SnTi₂CaSrO₈ (space group Cm)
functional: r²SCAN-L
unit cell volume: 350.9 Å³
number of atoms in the cell: 26
volume per atom: 13.50 Å³

Al3InAsBi3 (space group Pmm2)
functional: GGA-PBEsol
unit cell volume: 246.9 Å³
number of atoms in the cell: 8
volume per atom: 30.87 Å³